Simulation summary

We ran revTPSS on TiNbCN [R3m, no. 160] and found that its unit-cell volume (hexagonal axes, 12 atoms) is 124.7 Å³. When CaMg2Ga4 [I4/mmm] is calculated with r2SCAN meta-GGA, the unit-cell volume is 279.5 Å³ and the number of atoms in the cell is 14. When V$_3$GeC$_2$ [P6$_3$/mmc, no. 194] is calculated with r2SCAN meta-GGA, the unit-cell volume (12 atoms) is 130.1 Å³. We ran GGA-PBEsol on TaAg$_2$Pt$_2$ [Cm, no. 8] and found that its unit-cell volume (10 atoms) is 158.6 Å³. We ran r2SCAN+rVV10 on Li$_2$MgPb [Fm$\bar{3}$m, no. 225] and found that its unit-cell volume is 306.1 Å³, its number of atoms in the cell is 16 and its volume per atom is 19.13 Å³. When CdHgC4N4S4 [I-4] is calculated with GGA-PBEsol, the unit-cell volume is 598.7 Å³, the number of formula units Z is 2 and the volume per atom is 21.38 Å³. We ran r2SCAN+rVV10 on RbCu$_2$As$_4$ [Cmce, no. 64] and found that its unit-cell volume is 622.7 Å³ and its number of formula units Z is 4. We ran GGA-PBEsol on Cd$_3$Hg$_2$Se$_2$Te$_3$ [R3m, no. 160] and found that its unit-cell volume (hexagonal axes, 30 atoms) is 956.1 Å³ and its volume per atom is 31.87 Å³. When V$_4$Ni [Fmmm, no. 69] is calculated with SevenNet-0 (machine-learned potential), the unit-cell volume is 260.5 Å³, the number of formula units Z is 4 and the volume per atom is 13.03 Å³. We ran SCAN+rVV10 on LiAgLu$_2$Te$_4$ [P2/m, no. 10] and found that its unit-cell volume (8 atoms) is 217.3 Å³ and its volume per atom is 27.16 Å³. When RbPaO3 [Pm-3m] is calculated with HSE06 hybrid DFT, the unit-cell volume is 83.30 Å³ and the number of formula units Z is 1. We ran MACE-MPA-0 (machine-learned potential) on AgLaSe$_2$ [R$\bar{3}$m, no. 166] and found that its unit-cell volume (hexagonal axes) is 317.2 Å³, its number of atoms in the cell is 12 and its volume per atom is 26.44 Å³. When CuS [P6$_3$/mmc, no. 194] is calculated with TM, the unit-cell volume (4 atoms) is 57.19 Å³. When Ba6MgGa [I4/mmm] is calculated with r2SCAN meta-GGA, the unit-cell volume (Z = 2) is 831.8 Å³ and the volume per atom is 51.99 Å³. When Y$_2$CoSn$_3$ [Cm, no. 8] is calculated with N12, the unit-cell volume is 266.9 Å³ and the number of atoms in the cell is 12. We ran GGA-PBEsol on YPt$_3$B [P4mm, no. 99] and found that its unit-cell volume is 77.53 Å³ and its number of formula units Z is 1.